DFT results

rhombohedral CoCm7Cl12 in R-3, no. 148 by r2SCAN+U+rVV10 => energy above the convex hull 92 meV atom⁻¹, ρ_calc 6.24 g/cm³, total magnetic moment 0.00 μB per formula unit, formation energy per atom including spin-orbit coupling -1.917 eV/atom
monoclinic InIBr in C2, no. 5 by r2SCAN+rVV10 => energy above the convex hull 48 meV atom⁻¹, E_coh 2.57 eV/atom, ρ_calc 4.47 g/cm³, formation energy per atom including spin-orbit coupling -0.705 eV/atom
TlWBr3Cl3 in Cm by r2SCAN+U+rVV10 => energy above the convex hull 39 meV atom⁻¹, ρ_calc 4.90 g/cm³
tetragonal CeGdZn2As2O2 in P4mm, no. 99 by r²SCAN => energy above the convex hull 3 meV atom⁻¹, E_coh 4.81 eV/atom, ρ_calc 7.01 g/cm³
rhombohedral PrSI in R-3m, no. 166 by r2SCAN+rVV10 (remark: 4f levels left out) => energy above the convex hull 0.0 meV atom⁻¹, ρ_calc 4.82 g/cm³, formation energy per atom including spin-orbit coupling -2.068 eV/atom; vs experimental value: density 4.88 g/cm³ (rhombohedral, X-ray density)
triclinic C7H8N2O3S in P-1, no. 2 by r2SCAN+rVV10 => energy above the convex hull 201 meV atom⁻¹, E_coh 4.81 eV/atom, ρ_calc 1.68 g/cm³
tetragonal YPaV2O8 in I-4m2, no. 119 by r²SCAN => energy above the convex hull 75 meV atom⁻¹, E_coh 6.81 eV/atom, ρ_calc 5.64 g/cm³, formation energy per atom including spin-orbit coupling -3.266 eV/atom
triclinic CuS2O7 in P-1, no. 2 by r2SCAN+U => energy above the convex hull 0.0 meV atom⁻¹, ρ_calc 2.92 g/cm³
monoclinic Ba2Ti3Se8 in C2/m, no. 12 by r2SCAN+rVV10 => energy above the convex hull 106 meV atom⁻¹, E_coh 4.70 eV/atom, ρ_calc 4.79 g/cm³
NdMoO4Cl in Pbam by r²SCAN (remark: 4f levels left out) => energy above the convex hull 0.0 meV atom⁻¹, ρ_calc 4.33 g/cm³
tetragonal Cs2YbMgAs2 in P-4m2, no. 115 by r2SCAN+rVV10 => energy above the convex hull 0.0 meV atom⁻¹, E_coh 2.92 eV/atom, ρ_calc 5.19 g/cm³, formation energy per atom including spin-orbit coupling -0.954 eV/atom
trigonal CsPbNiF6 in P312, no. 149 by r2SCAN+U => energy above the convex hull 128 meV atom⁻¹, ρ_calc 4.63 g/cm³, formation energy per atom including spin-orbit coupling -2.371 eV/atom